DFT results

We ran r2SCAN+rVV10 with HSE06 band edges on substitutional indium on the cadmium site in ordered Cd0.5Zn0.5Te (P3m1, trigonal) (at the defect's most favorable μ limit) and found that its defect formation energy E^f for a mid-gap Fermi level is 0.16 eV. We ran DFT (r2SCAN) on the (130) surface of Zr6N7 (Cmcm) and found that its work function is 2.3 eV. We ran r2SCAN+rVV10 on C2/m Hf2Te(001) on R3c Ag3AsSe3(11-20) and found that its shortest interatomic distance across the interface is 2.69 Å and its interface dipole Δ is -1.23 eV. When ZnMnSn2O6 (R3) (at 600 K) is calculated with r2SCAN+U, the phonon thermal conductivity is 3.1 W/(m K), the isotopically pure lattice thermal conductivity is 3.1 W/(m K), the lattice thermal conductivity κ_L for 100 nm grains is 2.4 W/(m K), the lattice contribution to the thermal diffusivity is 0.93 mm²/s, the ρc_v is 3.29 MJ/(m³ K) and the heat-capacity-weighted relative anharmonic linewidth (% of phonon frequency) is 5.0. When Ca2AuZn (Amm2) is calculated with DFT (r2SCAN), the second-order elastic constant C44 is 16.7 GPa, the second-order elastic constant C55 is 19.5 GPa and the second-order elastic constant C66 is 23.1 GPa. When the orthorhombic SrBi2Ta2O9 (100) surface (Cmc21, orthorhombic) is calculated with HSE06, as a correction to r2SCAN+rVV10, the E_vac − E_VBM (HSE06) is 8.57 eV and the depth of the HSE06 conduction band minimum below the vacuum level is 4.82 eV. When SrBi2Ta2O9 (Cmc21) is measured, the surface electron affinity is 3.4 eV (film, XPS). We ran DFT (r2SCAN) on LaNiGa11 (C2/m) and found that its width of the energy range where the principal components of Re ε differ in sign is 0.00 eV and its mean interband ε″ (800–2500 nm) is 91. We ran DFT (r2SCAN) on Ga1 In1 O7 Zn4 (P63/mmc, hexagonal) and found that its convex hull distance ΔE_hull is 13 meV atom⁻¹, its atomization energy per atom is 4.15 eV per atom and its ρ is 6.06 g/cm3.